Calculations on the half-Heusler SnAuMn (100) surface (terminated by a half layer of Au, with MnSn beneath) with r²SCAN yield a surface energy σ of 1.04 J/m2.
With r²SCAN, we obtain for rhombohedral Ni9Sc2Y (space group R-3m) (remark: metallic, and in good metals electrons carry most of the heat) a K/G of 2.33, a longitudinal sound velocity of 5.86 km s⁻¹, a shear sound velocity of 3.06 km s⁻¹, an average sound velocity of 3.42 km s⁻¹, a characteristic Debye temperature Θ of 431 K and a minimum lattice thermal conductivity of 1.2 W/mK.
With r2SCAN+U, we obtain for monoclinic VMgLa2O6 (space group P21/c) a K/G of 1.85, a longitudinal sound velocity of 6.58 km s⁻¹, a shear sound velocity of 3.69 km s⁻¹, an average sound velocity of 4.11 km s⁻¹, a characteristic Debye temperature Θ of 534 K and a minimum lattice thermal conductivity of 1.5 W/mK.
With SevenNet-0 (machine-learned potential), we obtain for orthorhombic SnBa3Te4 (space group Pmm2) an isotropic shear modulus μ (Hill approximation) of 9.77 GPa, an isotropic Young's modulus in the Voigt–Reuss–Hill (VRH) scheme of 26.44 GPa, a Hill-averaged Poisson ratio of 0.353, an aggregate compressional wave velocity V_P of 2.898 km s⁻¹, a polycrystalline shear wave velocity of 1.380 km s⁻¹ and an elastic Debye temperature θ_D of 132.8 K.
Calculations on orthorhombic AlLa6Si2 (space group Immm) with r²SCAN yield an average energy of a set of vacancies of 1.27 eV.
With r²SCAN, we obtain for tetragonal Sn4Cu (space group P4/mmm) a spectral extent of optical hyperbolicity of 0.00 eV and an absorptive part ε_2 of the interband dielectric function averaged from 800 to 2500 nm of 48.
Calculations on trigonal Co3PdPt2 (space group P3m1) with HSE12 yield a net magnetic moment μ of 1.29 μB/atom.
With r2SCAN+rVV10, we obtain for NpTe2I2 (space group C2/m) a net magnetic moment μ of 0.00 μB/atom.
Calculations on holes in tetragonal InCuSr2O3S (space group P4/nmm) with HSE06 + spin-orbit coupling yield a Seebeck coefficient at 900 K and a carrier concentration of 1e+18 cm⁻³ of 698 uV/K, a Seebeck coefficient at 900 K and a carrier concentration of 1e+19 cm⁻³ of 499 uV/K, a Seebeck coefficient at 900 K and a carrier concentration of 1e+20 cm⁻³ of 301 uV/K and a Seebeck coefficient at 900 K and a carrier concentration of 1e+21 cm⁻³ of 109 uV/K.
Calculations on the Zn vacancy (V_Zn) in Zn3Ca3Te2O12 garnet (defect formation energy minimized over growth conditions) with r2SCAN with HSE06 band edges yield a midgap formation energy of 3.14 eV.
With r2SCAN+rVV10, we obtain for monoclinic AlGdCl6 (space group C2) a m_e* (DOS) of 38 m_e, a conduction band effective density of states N_c at 300 K of 5.8e+21 cm⁻³, an energy of the next same-spin conduction band above the lowest conduction band of 0.03 eV, a separation between the spin-up and spin-down conduction band minima of 0.73 eV, a hole eff. mass of 3.2 m_e and an in-plane effective mass of holes of 7.8 m_e.
Calculations on orthorhombic Sn2InMg (space group Cmcm) with r²SCAN yield an indium 5s occupation number per atom of 1.6, a DOS-weighted average of E − E_F over occupied In 5s states of -4.60 eV, an indium 5p occupation number per atom of 1.8, a DOS-weighted average of E − E_F over occupied In 5p states of -3.32 eV, a tin 5s occupation number per atom of 1.6 and a DOS-weighted average of E − E_F over occupied Sn 5s states of -6.87 eV.
Calculations on K3Re2NCl10 (space group I4/mmm) with r2SCAN+rVV10 yield an average Bader charge of K of 0.89 e, an average Bader charge of Re of 2.04 e, an average Bader charge of N of -0.89 e and an average Bader charge of Cl of -0.59 e.
With r²SCAN, we obtain for monoclinic C2H3N5O2 (space group P21/c) a non-SOC r2SCAN band gap of 3.63 eV.
Calculations on AgHgPS4 (space group Pc) with r²SCAN (remark: signs depend on the cell's orientation) yield a lattice-mediated part of the Pockels coefficient r11 of -3.28 pm/V, a lattice-mediated part of the Pockels coefficient r23 of -1.55 pm/V, a lattice-mediated part of the Pockels coefficient r31 of 2.95 pm/V, a lattice-mediated part of the Pockels coefficient r42 of -1.45 pm/V, a lattice-mediated part of the Pockels coefficient r13 of 0.96 pm/V and a lattice-mediated part of the Pockels coefficient r53 of 1.61 pm/V.
Calculations on Mg on Li's site in β-Li3TaO4 (space group C2/c) (site 8f at 0.04 0.1 0.13) with HSE (remark: further charges may be stable) yield a (-1/+1) CTL above the VBM of 5.24 eV, a (-1/+1) CTL below the CBM of 0.97 eV, a (-3/-1) CTL above the VBM of 5.57 eV and a (-3/-1) CTL below the CBM of 0.64 eV.
With r²SCAN, we obtain for tetragonal InZn2La3 (space group P4/mmm) a La 5d contribution to N(E_F) in states per eV per La atom of 1.15, a La 4f contribution to N(E_F) in states per eV per La atom of 0.13, a Zn 3d contribution to N(E_F) in states per eV per Zn atom of 0.016, an In 5s contribution to N(E_F) in states per eV per In atom of 0.045 and an In 5p contribution to N(E_F) in states per eV per In atom of 0.57.
Calculations on monoclinic Ag5Pt4 (space group Cm) with r²SCAN yield a 11 component of the elastic stiffness tensor in Voigt notation of 233 GPa, a 12 component of the elastic stiffness tensor in Voigt notation of 108 GPa, a 13 component of the elastic stiffness tensor in Voigt notation of 122 GPa, a 22 component of the elastic stiffness tensor in Voigt notation of 267 GPa, a 23 component of the elastic stiffness tensor in Voigt notation of 128 GPa and a 33 component of the elastic stiffness tensor in Voigt notation of 217 GPa.
Calculations on NiAs-type CrS (space group P63/mmc) (in the unit cell of NbS) with LDA+SOC yield a net magnetic moment μ of 1.31 μB/atom.
With r²SCAN, we obtain for tetragonal ordered BeGe0.5Si0.5As2 (space group I-4) a maximum Pockels coefficient r_max of 1.43 pm/V, a largest product of the cubed refractive index and the Pockels coefficient of 48.1 pm/V and a max. EO figure of merit n³r/ε_r (ε_r parallel to the field) of 4.19 pm/V.
Calculations on cubic Mg6PbO8 (space group Fm-3m) with r²SCAN yield a heat of formation of -2.46 eV atom⁻¹.
Calculations on hexagonal YbCsSe2 (space group P63/mmc) (evaluated at temperature T = 300 K) with r2SCAN+rVV10 yield a Λ_median of heat-carrying phonons of 26 nm, a median heat-carrier speed of 1.5 km s⁻¹ and a median lifetime of heat-carrying phonons of 18 ps.
Calculations on holes in Ca4Bi2Te (space group I-42d) with HSE06 + spin-orbit coupling yield a Seebeck coefficient at 900 K and a carrier concentration of 1e+18 cm⁻³ of 521 uV/K, a Seebeck coefficient at 900 K and a carrier concentration of 1e+19 cm⁻³ of 331 uV/K and a Seebeck coefficient at 900 K and a carrier concentration of 1e+20 cm⁻³ of 163 uV/K.
Calculations on monoclinic MoNaF6 (space group C2/m) with r2SCAN+U yield a band gap pressure coefficient of -16.4 meV/GPa, a theoretical derivative of the band gap with respect to ln V of 0.12 eV, a theoretical logarithmic volume derivative of the minimum direct bandgap of -0.82 eV, a d ln M/d ln V of 0.01 and a bulk modulus (K) of 7.2 GPa.
Calculations on monoclinic IrCuCsBr6 (space group C2) with r2SCAN+rVV10 yield a heat of formation of -0.72 eV atom⁻¹.
With r2SCAN shifted to the HSE06 gap + spin-orbit coupling, we obtain for monoclinic BiLiI4 (space group P2/m) a theoretical E_onset − E_g of 0.16 eV, a photon energy at which the direct absorption coefficient reaches 10 μm⁻¹ of 2.14 eV, an α_dir(589 nm) of 8.7 per μm and a photovoltaic efficiency limit of a 0.5 μm film from direct optical transitions of 24.1 %.
Calculations on zinc blende AlP with r2SCAN+D4 yield a mean high-frequency relative permittivity of 7.325, a directionally averaged long-wavelength refractive index of 2.707 and a birefringence (n_e − n_o) of 0.000. As measured, it has an electronic permittivity of 7.6 (cubic) and a refractive index of 3 (zincblende, 300 K).
Calculations on cubic Zn3CuTe4 (space group P-43m) (under biaxial strain of +2% in the (110) plane) with GGA-PBEsol (remark: doubtful: the k-mesh, or the interpolation on it, may be too coarse) yield a DOS near E_F (about ±0.2 eV) of 0.459 states/eV per atom.
With r²SCAN, we obtain for tetragonal RhCoSi (space group P4/nmm) a mean Bader atomic volume of cobalt of 10.4 Å³, a mean Bader atomic volume of rhodium of 16.0 Å³ and a mean Bader atomic volume of silicon of 10.4 Å³.
With HSE, we obtain for N on P's site next to a vacancy of P in zinc-blende InP (space group F-43m) a total magnetisation (charge state +3) of 0 μ_B, a total magnetisation (charge state +1) of 0 μ_B and a total magnetisation (charge state -1) of 0 μ_B.
With r²SCAN, we obtain for monoclinic ordered FeTe0.5Se1.5 (space group Pm) a 46 component of the elastic stiffness tensor in Voigt notation of -0.8 GPa.
Calculations on orthorhombic CuCo6Ti5 (space group Immm) with MACE-MPA-0 (machine-learned potential) (remark: without LO-TO splitting) yield a top zone-centre optical mode of 304 cm^-1.